{"formula": "CaPb2SnBr8", "sg": "P2/m", "xc": "r²SCAN+rVV10", "unit cell volume (12 atoms) [Å³]": 416.5}
{"formula": "CaNi6Ga4", "sg": "P-6m2", "xc": "r²SCAN", "unit cell volume (11 atoms) [Å³]": 149.6, "volume per atom [Å³]": 13.60}
{"formula": "antifluorite Mg₂Ge", "sg": "Fm-3m", "xc": "SCAN", "unit cell volume (Z = 4) [Å³]": 257.9}
{"formula": "Ta₅V₂C₆Si", "sg": "R3m", "xc": "SevenNet-l3i5 (machine-learned potential)", "unit cell volume (hexagonal axes, 42 atoms) [Å³]": 478.2, "volume per atom [Å³]": 11.39}
{"formula": "Mn₃TiN₃", "sg": "P4/mmm", "xc": "r²SCAN", "unit cell volume [Å³]": 71.40, "number of formula units Z": 1}
{"formula": "SbB₇N₈", "sg": "Amm2", "xc": "GFN1-xTB (tight binding)", "unit cell volume [Å³]": 336.2, "number of formula units Z": 2}
{"formula": "Mo₆Al₇", "sg": "R-3m", "xc": "EAM (force field)", "remark": "doubtful: it relaxed to a cell whose proportions differ from the given one's by over 8%", "unit cell volume (hexagonal axes) [Å³]": 633.1, "number of formula units Z": 3}
{"formula": "α-Sn", "sg": "Fd-3m", "xc": "PET-MAD-S 1.6 (machine-learned potential)", "unit cell volume (8 atoms) [Å³]": 285.0}
{"formula": "face-centered cubic Tc", "xc": "PBEsol", "unit cell volume [Å³]": 56.31, "number of atoms in the cell": 4, "volume per atom [Å³]": 14.08}
{"formula": "B1 MgTe", "xc": "PET-OMat-S+D3(BJ) (machine-learned potential)", "unit cell volume (Z = 4) [Å³]": 203.3, "volume per atom [Å³]": 25.41}
{"formula": "TiVO4", "sg": "P2/c", "xc": "r²SCAN+U", "unit cell volume [Å³]": 120.4, "number of formula units Z": 2}
{"formula": "TeMoO₆", "sg": "P4/mbm", "xc": "PBEsol", "unit cell volume (16 atoms) [Å³]": 205.7}
{"formula": "SrCd₂Ge₂", "sg": "I4/mmm", "xc": "r²SCAN", "unit cell volume [Å³]": 239.4, "number of atoms in the cell": 10}
{"formula": "MgIrGa", "sg": "I4mm", "xc": "r²SCAN", "unit cell volume (6 atoms) [Å³]": 90.78}
{"formula": "NaBi₄S₇", "sg": "R-3m", "xc": "r²SCAN+rVV10", "unit cell volume (hexagonal axes) [Å³]": 909.7, "number of formula units Z": 3}
{"formula": "AlGe₃N₅", "sg": "P6₃/mmc", "xc": "r²SCAN", "unit cell volume (18 atoms) [Å³]": 219.6, "volume per atom [Å³]": 12.20}
{"formula": "InAlO₃", "sg": "R3m", "xc": "r²SCAN", "unit cell volume (hexagonal axes, 15 atoms) [Å³]": 163.4}
{"formula": "ZrNiGe", "sg": "P6₃mc", "xc": "r²SCAN", "unit cell volume [Å³]": 95.25, "number of formula units Z": 2}
{"formula": "WIr₂Co", "sg": "Amm2", "xc": "BEEF-vdW", "unit cell volume [Å³]": 223.6, "number of atoms in the cell": 16}
{"formula": "TlIn₄Bi₃", "sg": "I4/mcm", "xc": "r²SCAN+rVV10", "unit cell volume [Å³]": 922.6, "number of atoms in the cell": 32}
{"formula": "FePdPtAu₅", "sg": "Pmm2", "xc": "EAM (force field)", "remark": "not the ground state", "unit cell volume [Å³]": 125.3, "number of atoms in the cell": 8}
{"formula": "V₂CN", "sg": "Amm2", "xc": "vdW-DF-cx", "unit cell volume [Å³]": 225.5, "number of atoms in the cell": 24}
{"formula": "TbCoSi₂", "sg": "Cmcm", "xc": "r²SCAN", "unit cell volume (Z = 4) [Å³]": 258.2, "volume per atom [Å³]": 16.14}
{"formula": "NaPd₃Se₄", "sg": "Pm-3n", "xc": "r²SCAN", "unit cell volume [Å³]": 336.5, "number of atoms in the cell": 16, "volume per atom [Å³]": 21.03}